* Cr2SnTe5 [P21/m]: r2SCAN+rVV10 density ρ 6.17 g cm⁻³, decomposition energy (negative if stable) 48 meV/atom, atomisation energy per atom 3.25 eV per atom, DOS(EF) 0.19 per eV per atom
* Ge3Sn [P-6m2]: r²SCAN density ρ 5.409 g cm⁻³, mean nearest-neighbor separation 2.498 Å, cell length a 4.175 Å, length of lattice vector c 13.69 Å, average distance from the Sn site to its 4 nearest neighbors 2.657 Å
* BaCuAs2 [Cmcm]: r²SCAN Ba 5d partial density of states at the Fermi level per eV per Ba atom 0.12, Cu 3d partial density of states at the Fermi level per eV per Cu atom 0.14, As 4s partial density of states at the Fermi level per eV per As atom 0.030, As 4p partial density of states at the Fermi level per eV per As atom 0.37
* AuGeF6 [P-1, triclinic]: r2SCAN+rVV10 elastic tensor component C45 5.2 GPa, elastic tensor component C46 -10.3 GPa, elastic tensor component C56 -16.8 GPa